Simulation summary

DFT-r2SCAN run on scandium digermanate [C2/c] finished: cell volume V (88 atoms) = 909.9 Å³
PET-OMAD-S (machine-learned potential) run on Cd2Mg2Te5Zn [R3m] finished: cell volume V (hexagonal axes) = 978.1 Å³, number of formula units Z = 3, volume per atom = 32.60 Å³
DFT (LDA) run on AuHfIn [F-43m] finished: cell volume V (12 atoms) = 253.6 Å³
DFT-HSE06 run on CdGa4Bi4Se [R3m] finished: cell volume V (hexagonal axes, Z = 3) = 944.4 Å³
r2SCAN+rVV10 run on ScSbSe3 [I4/m] finished: cell volume V (Z = 8) = 1232 Å³
DFT-r2SCAN run on CuGaHg2S4 [Pmn21] finished: cell volume V = 352.5 Å³, number of atoms in the cell = 16, volume per atom = 22.03 Å³
DFT-r2SCAN run on Ba2CaTe3 [P-3m1] finished: cell volume V = 239.7 Å³, number of formula units Z = 1, volume per atom = 39.95 Å³
DFT-r2SCAN run on CaPt2Si2 [I4/mmm] finished: cell volume V (Z = 2) = 174.1 Å³
DFT-PBEsol run on CuIr4Ni3 [P-1] finished: cell volume V = 200.8 Å³, number of atoms in the cell = 16
DFT-r2SCAN run on Y2Os3Si5 [Pnnm] finished: cell volume V (40 atoms) = 650.8 Å³
DFT-PBE run on Li2TaNbO6 [R3] finished: cell volume V (hexagonal axes) = 325.5 Å³, number of formula units Z = 3
r2SCAN+rVV10 run on calcium perchlorate [I-4m2] finished: cell volume V = 291.7 Å³, number of atoms in the cell = 22
DFT-PBEsol run on AlCuPt [F-43m] finished: cell volume V = 183.7 Å³, number of formula units Z = 4
MACE-MPA-0 (machine-learned potential) run on BiEu2Sb2 [Immm] finished: cell volume V = 320.4 Å³, number of formula units Z = 2
DFT (LDA) run on NiPdPt2Si4 [Pm] finished: cell volume V = 111.0 Å³, number of atoms in the cell = 8
r2SCAN+rVV10 run on CePa3Se8 [R-3m] finished: cell volume V (hexagonal axes) = 969.5 Å³, number of atoms in the cell = 36
BEEF-vdW run on LiPbPdY [F-43m] finished: cell volume V (16 atoms) = 326.4 Å³
r2SCAN+rVV10 run on technetium(III) bromide [Fddd] finished: cell volume V (Z = 16) = 1670 Å³
SevenNet-0 (machine-learned potential) run on niobia [Pbam] finished: cell volume V = 264.3 Å³, number of formula units Z = 2
r2SCAN+rVV10 run on Cd2SI2 [R-3m] finished: cell volume V (hexagonal axes, Z = 3) = 431.4 Å³
DFT-r2SCAN run on AuCs4InSn3 [Cc] finished: cell volume V = 1570 Å³, number of atoms in the cell = 36
DFT-r2SCAN run on Cu5Li2S5 [R-3m] finished: cell volume V (hexagonal axes, Z = 6) = 1125 Å³, volume per atom = 15.62 Å³
DFT-r2SCAN run on Ba2MgUO6 [Fm-3m] finished: cell volume V = 590.8 Å³, number of atoms in the cell = 40
DFT-HSE06 run on PbHfO3 [I4/mcm] finished: cell volume V = 275.2 Å³, number of formula units Z = 4
DFT-PBEsol run on BInSb2 [P3m1] finished: cell volume V (4 atoms) = 101.3 Å³
DFT-r2SCAN run on Ta2WNb2MoC3N3 [Cm] finished: cell volume V (Z = 2) = 254.6 Å³
DFT-r2SCAN run on B2Co2ScW [Pmn21] finished: cell volume V (12 atoms) = 128.8 Å³
SevenNet-0 (machine-learned potential) run on orthorhombic CrVO4 [Cmcm] finished: cell volume V = 295.3 Å³, number of formula units Z = 4
WC run on AuLa2O4 [I4/mmm] finished: cell volume V (14 atoms) = 211.6 Å³
mBEEF run on Al3CoIrNiZr3 [P-62c] finished: cell volume V (18 atoms) = 288.5 Å³
DFT-HSE06 run on AsCuK2 [Cmcm] finished: cell volume V (Z = 4) = 454.7 Å³
DFT-r2SCAN run on ordered Cd0.75Hg0.25Se0.75S0.25 [Amm2] finished: cell volume V = 451.3 Å³, number of atoms in the cell = 16, volume per atom = 28.21 Å³